| compound | space group | system | method | remark | result | experiment |
|---|---|---|---|---|---|---|
| zinc blende GaAs | - | Cu_Ga center | DD-RSH-CAM | further charges may be stable | E(−1/−2) - E_VBM 0.86 eV; E_CBM - E(−1/−2) 0.67 eV | GaAs (F-43m): defect level above the valence band = 0.15 eV (for Cu, double acceptor, first ionisation level) |
| wurtzite ZnO | P6_3mc | F_O–V_Zn | r2SCAN | - | E(+1/0) - E_VBM -0.13 eV; E(0/−1) - E_VBM 0.26 eV | - |
| RuAsTe | P2_1/c | V_Te center | r2SCAN with HSE06 band edges | further charges may be stable | E(+1/0) - E_VBM 0.77 eV; E_CBM - E(+1/0) 0.87 eV | - |
| cubic Sc2O3 | Ia-3 | Zr on Sc's site next to interstitial H | HSE06 | - | E(+2/0) - E_VBM 3.45 eV; E_CBM - E(+2/0) 2.24 eV; E(0/−2) - E_VBM 5.48 eV; E_CBM - E(0/−2) 0.22 eV | - |
| AgAl3As2Te2 | P-4m2 | Te vacancy | DD-RSH-CAM | - | E(0/−1) - E_VBM 0.90 eV; E_CBM - E(0/−1) 0.83 eV; E(−1/−2) - E_VBM 1.47 eV; E_CBM - E(−1/−2) 0.26 eV | - |
| SiS2-type BeI2 | - | Te_I center | DD-RSH-CAM | - | E(+1/0) - E_VBM 1.44 eV; E_CBM - E(+1/0) 4.44 eV; E(0/−1) - E_VBM 2.87 eV; E_CBM - E(0/−1) 3.02 eV | - |
| alpha-Al2O3 | - | C_Al–Zn_Al | r2SCAN | C_Al–Zn_Al(-3) has rearranged away from the named sites; the host may rearrange around C_Al–Zn_Al(-3) | E(−2/−3) - E_VBM 5.11 eV | - |
| tetragonal scheelite VBiO4 | I4_1/a | Si_V center | r2SCAN with HSE06 band edges | further charges may be stable | E(+1/−1) - E_VBM 0.38 eV; E_CBM - E(+1/−1) 2.91 eV | - |